Task: estimate the DFT (r2SCAN) result for Li₄TeS (space group P4/mmm).
Answer: conventional cell volume 114.2 Å³ and number of formula units Z 1

Task: estimate the r2SCAN+rVV10 result for omeiite (OsAs₂) (space group Pnnm).
Answer: conventional cell volume (6 atoms) 101.5 Å³ and volume per atom 16.91 Å³

Q: What does hybrid DFT (HSE06) give for CeIn(BO₃)₂ (space group R-3)?
A: The conventional cell volume (hexagonal axes, Z = 3) is 358.8 Å³.

Task: estimate the DFT (PBEsol) result for NiAg₄ (space group C2/m).
Answer: conventional cell volume (Z = 2) 153.6 Å³ and volume per atom 15.36 Å³

Task: estimate the DFT (r2SCAN) result for CoGaGe (space group F-43m).
Answer: conventional cell volume (Z = 4) 174.3 Å³ and volume per atom 14.52 Å³

Q: What does HSE06+D3(BJ) give for ordered SnSe₁.₅Te₀.₅ (space group Pmn2₁)?
A: The conventional cell volume is 310.3 Å³, the number of atoms in the cell is 12 and the volume per atom is 25.86 Å³.

Task: estimate the r2SCAN+rVV10 result for MgInAlS₄ (space group P4₁22).
Answer: conventional cell volume (Z = 4) 565.0 Å³ and volume per atom 20.18 Å³

Task: estimate the OFR2 result for MoPd₅ (space group P-62m).
Answer: conventional cell volume (Z = 1) 87.57 Å³

Task: estimate the DFT (r2SCAN) result for Sc₄IrCu₃ (space group P4/mmm).
Answer: conventional cell volume 134.8 Å³ and number of formula units Z 1

Task: estimate the rev-vdW-DF2 result for TlLu₂AsSe₂ (space group P-3m1).
Answer: conventional cell volume (Z = 1) 155.7 Å³

Q: What does PET-OMat-S (machine-learned potential) give for MgZnSnGeN₄ (space group P1)?
A: The conventional cell volume (16 atoms) is 208.3 Å³ and the volume per atom is 13.02 Å³.

Task: estimate the hybrid DFT (HSE06) result for Ag₃PTe₄ (space group Pmn2₁).
Answer: conventional cell volume 491.4 Å³ and number of atoms in the cell 16

Task: estimate the DFT (r2SCAN) result for Ga₂RuO₅ (space group Pc).
Answer: conventional cell volume (64 atoms) 637.4 Å³

Q: What does DFT (PBE) give for TaPtSn (space group F-43m)?
A: The conventional cell volume (12 atoms) is 249.6 Å³.

Task: estimate the DFT (r2SCAN) result for Li₂NdTl (space group Fm-3m).
Answer: conventional cell volume 338.7 Å³, number of formula units Z 4 and volume per atom 21.17 Å³

Task: estimate the AM05 result for ordered Hf₀.₅Zr₁.₅Pt (space group P4mm).
Answer: conventional cell volume (6 atoms) 115.0 Å³